Formula, Space group, Method, Effective mass of electrons [m₀]
CsK2I3, P-3m1, GGA-PBEsol, 0.33
Ba2FeInO5, Imma, r2SCAN+U, 0.46
ordered Ba₀.₅Sr₁.₅MgSi₂O₇, #8, LMBJ, 0.57
BeAlSiO₄(OH), #14, r2SCAN meta-GGA, 0.48
Pr4NS3Cl3, P63mc, r2SCAN meta-GGA, 3.40
LaMnO₄, #141, r2SCAN+U, 5.90
K₂CdNpS₄, #10, r2SCAN+rVV10, 7.20
BiZn₂VO₆, #2, r2SCAN meta-GGA, 4.20
ordered K₀.₅Li₀.₅BeF₃, #15, r2SCAN meta-GGA, 0.63
Rb₂HAsO₄·6H₂O, #9, r2SCAN meta-GGA, 0.55
ordered YIn₁.₅Ga₁.₅N₄, #156, GGA-PBEsol, 0.13